Computed values

Q: What does r²SCAN with HSE06 band edges give for a-ZrO2 with a crystalline HfScN2 metal gate, with 7 O/nm² at the interface (remark: a learned potential made the glass; doubtful)?
A: The Schottky barrier Φ_p is 2.069 eV.

Task: estimate the r²SCAN+rVV10 with HSE06 band edges result for Ge4As2Te7(0001) contacted by Pd(111) (remark: this method failed a lab check: a barrier's change between two metals on one substrate).
Answer: Schottky barrier Φ_p -0.09 eV

Q: What does r²SCAN with HSE06 band edges give for crystalline HfSc on amorphous Al2O3 with 7 O/nm² between them (remark: a learned potential made the glass; doubtful)?
A: The Schottky barrier Φ_p is 5.049 eV.